First-principles data

ordered Si0.5Ge0.1Sn0.4 (I-4m2), P = 2 GPa; GFN1-xTB (tight binding); wavenumber of the lowest-lying optical phonon at the Brillouin zone centre (negative if imaginary) -31.85 cm⁻¹